DFT results

When RhNi2Pt2 (C2/m) is calculated with PBEsol, the unit cell volume is 130.0 Å³ and the number of formula units Z is 2.
We ran r2SCAN on Mn3ReO6 (P21/c) (remark: not the ground state; doubtful: the run may have ended in a false, metastable or unconverged electronic or spin state) and found that its unit cell volume (20 atoms) is 202.0 Å³.
We ran r2SCAN on LiLa5Si4ON10 (P1) and found that its unit cell volume is 287.7 Å³, its number of formula units Z is 1 and its volume per atom is 13.70 Å³.
We ran PBEsol on Sn4Ge9Pb3 (P3m1) and found that its unit cell volume (Z = 1) is 461.5 Å³.
When Ge2BiSbTeSe4 (Cm) is calculated with LDA, the unit cell volume (Z = 2) is 477.0 Å³.
When Cs2Tl3InBr6 (C2/m) is calculated with r2SCAN+rVV10, the unit cell volume (24 atoms) is 941.8 Å³.
We ran r2SCAN+U on KPbCr2F9 (Pnma) and found that its unit cell volume (Z = 4) is 740.0 Å³.
We ran LDA on K2PdClBr3 (Amm2) and found that its unit cell volume (14 atoms) is 407.5 Å³.
When VNiB3 (Cmcm) is calculated with PBEsol, the unit cell volume is 155.0 Å³, the number of formula units Z is 4 and the volume per atom is 7.750 Å³.
When IrRhSn4 (P4/mmm) is calculated with PBEsol, the unit cell volume (6 atoms) is 127.0 Å³ and the volume per atom is 21.16 Å³.
We ran r2SCAN on Sc2NiPt2Cu (Ibam) and found that its unit cell volume (24 atoms) is 390.5 Å³.
We ran PET-MAD-S 1.6 (machine-learned potential) on KAgZnSeS (P-1) and found that its unit cell volume (10 atoms) is 256.9 Å³.
When Hg2Mg4S2Te3Se (Cm) is calculated with PBEsol, the unit cell volume is 693.6 Å³ and the number of atoms in the cell is 24.
We ran r2SCAN+rVV10 on gamma′-gallium selenide (R-3m) and found that its unit cell volume (hexagonal axes) is 295.2 Å³, its number of formula units Z is 6 and its volume per atom is 24.60 Å³.
When Sn2Si2O7 (P-1) is calculated with r2SCAN+rVV10, the unit cell volume is 545.6 Å³, the number of formula units Z is 4 and the volume per atom is 12.40 Å³.
When MgScZr (P4/nmm) is calculated with HSE06, the unit cell volume is 141.3 Å³ and the number of formula units Z is 2.
When Rb2Y2UTe6 (C2/m) is calculated with r2SCAN+rVV10, the unit cell volume (Z = 2) is 872.7 Å³.
We ran PBEsol on Cd6Hg2Se5Te3 (P3m1) and found that its unit cell volume (16 atoms) is 487.7 Å³.
When Ba4Cu3Ge20 clathrate is calculated with r2SCAN0, the unit cell volume (Z = 2) is 1209 Å³.
We ran HSE06 on K2TiTaO6 (Fm-3m) and found that its unit cell volume is 494.0 Å³ and its number of atoms in the cell is 40.
We ran PET-OMat-S (machine-learned potential) on In3Al2GaP6 (C2/m) and found that its unit cell volume is 451.7 Å³ and its number of atoms in the cell is 24.
We ran PBEsol on Fe3Co4Pd (Pm) and found that its unit cell volume is 91.10 Å³ and its number of atoms in the cell is 8.
We ran PBE on In3PAs2 (Imm2) and found that its unit cell volume is 340.5 Å³ and its number of formula units Z is 2.
When MgSc3Co2 (P4/mmm) is calculated with PET-OMat-S (machine-learned potential), the unit cell volume (Z = 1) is 108.9 Å³.
When CsLuS2 (R-3m) is calculated with r2SCANh, the unit cell volume (hexagonal axes, 12 atoms) is 333.7 Å³.
When chalcopyrite copper aluminum diselenide is calculated with MACE-MPA-0 (machine-learned potential), the unit cell volume (16 atoms) is 356.5 Å³.
We ran PBE on ScNb2VB4 (P1) and found that its unit cell volume is 89.90 Å³ and its number of atoms in the cell is 8.
When Y3Se2SF3 (R32) is calculated with WC, the unit cell volume (hexagonal axes, 27 atoms) is 465.4 Å³.
We ran SevenNet-0 (machine-learned potential) on MgSiN2 (magnesium silicon nitride) (R3m) and found that its unit cell volume (hexagonal axes) is 133.8 Å³, its number of formula units Z is 3 and its volume per atom is 11.15 Å³.
When CaIrNiP2 (I-4m2) is calculated with HSE06, the unit cell volume is 149.7 Å³ and the number of atoms in the cell is 10.
We ran PET-MAD-S 1.6 (machine-learned potential) on CaAuGe2 (Cmcm) and found that its unit cell volume (Z = 4) is 344.4 Å³ and its volume per atom is 21.52 Å³.
When BaPtZnGa2 (I-4m2) is calculated with AM05, the unit cell volume is 211.2 Å³ and the number of formula units Z is 2.